Calculated properties

Crystal; Symmetry; Case; Functional; Remark; Result; observed
a-O-Ga (40 at.% Ga, balance O); -; P_Ga; HSE06; "this method failed its lab check; a learned potential made the glass; often metastable"; standard deviation over sites of the transition level above valence band (0/-1) 0.34 eV; -
Ba1 O5 Sr4; #166; -; r2SCAN+rVV10; -; bulk modulus 92 GPa; -
Ce2 Hf1 O6; #164; -2% axial strain in the [0001] direction; r2SCAN; -; "lattice constant a 3.794 Å; lattice constant c 8.933 Å; density 8.271 g/cm³; mean distance to the nearest neighbour 2.229 Å; shortest distance from O to its first shell of neighbours 2.090 Å; longest distance from O to its first shell of neighbours 2.706 Å"; -
FeCu3F7; Cmmm; -; r2SCAN; doubtful: the cells may be in different spin or electronic states, so their differences needn't come from the stated change; "density of states within about 0.4 eV of the Fermi level 0.453 states/eV per atom; spin polarisation near the Fermi level -98.63 %; largest spin moment on one atom 4.109 μB"; -
Ac2 Br2 Pb1; #166; -; r2SCAN+rVV10; -; "quadrupole coupling size (Br) 32.1 MHz; highest NQR line (Br) 16.0 MHz"; -
Ca2 Cr5 La8 O30 Ti5; #2; -; r2SCAN+U shifted to the HSE06 gap; -; "refractive index at long wavelengths 2.38; electronic permittivity 5.68; refractive index at 589 nm 1.86; birefringence at long wavelengths 0.037; birefringence at 589 nm 0.223; onset of direct absorption at 1 per μm 1.45 eV"; -
double perovskite NaLaMgTeO6; -; -; r2SCAN; -; energy of formation -2.42 eV per atom; -
B3 In2 Ir6 Pb1; #189; -; r2SCAN; -; net moment 0.00 μB per atom; -
Mg1 Te2 Zn1; #122; -; HISS; -; calculated band gap 3.14 eV; -
Ag1 Fe1 Pt2; #166; -; r2SCAN; -; "resistivity times mean free path along worst axis 15.2 ×10⁻¹⁶ Ω m²; spin polarisation of current 19 %"; -
CoRu3; Pmmn; -; r2SCAN; -; resistivity times mean free path along worst axis 15.6 ×10⁻¹⁶ Ω m²; -
Ag3 O8 P2 Rh1; #12; -; HSE06; -; "calculated least direct gap 3.39 eV; calculated band gap with spin-orbit coupling 2.96 eV"; -
K1 Na1 O6 V2; #15; at a temperature of 300 K; r2SCAN; -; "median speed (heat carriers along the best direction) 2.2 km/s; median lifetime (heat carriers along the best direction) 1.1 ps"; -
lead monotelluride; #194; +2% axial strain in the [0001] direction; PBEsol; -; "reflectance at 589 nm 62.56 %; refractive index at 589 nm 4.951; extinction coefficient at 589 nm 4.181; refractive index at 193 nm 0.567; extinction coefficient at 193 nm 1.903"; unstrained PbTe (rock-salt, Fm-3m): refractive index = 5.65 (near infrared)
HfRhGe; P31m; Ga substituting for Ge (next to 3 Hf and 6 Rh), 1 in 9; r2SCAN+SOC; -; density of states within about 0.4 eV of the Fermi level 0.529 states/eV per atom; -
strontium disulfide(100); #140; outermost layer S, subsurface Sr; r2SCAN; -; surface energy 0.66 J/m²; -
Cu1 Ir1 O6 Sr3(11-1); #15; outermost layer Sr, subsurface Sr and 2 O; r2SCAN; -; tensile surface stress averaged over directions 1.1 N/m; -
Al2 Be1 Ge1 N4(110); #121; -; r2SCAN; -; surface energy 2.40 J/m²; -
Ag3 Ba1 In4; #123; -; r2SCAN; -; "quadrupole coupling size (In) 101 MHz; highest NQR line (In) 15.5 MHz"; -
Al7 Ga1; #225; -; r2SCAN; -; energy of formation 0.03 eV per atom; -
Ti4B2C2O; P-3m1; -; PBEsol; -; resistivity at 300 K of a square wire 8 nm wide 26.4 μΩ cm; -
Cd3 Lu1; #63; -; r2SCAN; -; energy of formation -0.25 eV per atom; -
Al1 Mo1 Sb1; #107; -; r2SCAN; -; "mean Bader charge (Mo) -0.50 e; mean Bader charge (Al) 1.18 e; mean Bader charge (Sb) -0.68 e"; -
Al1 Bi1 In2 Se6; #15; -; r2SCAN+rVV10 shifted to the HSE06 gap; -; "refractive index at 589 nm (at 36° from a) 3.10; refractive index at 589 nm (along b) 3.27; refractive index at 589 nm (at 14° from c) 3.45"; -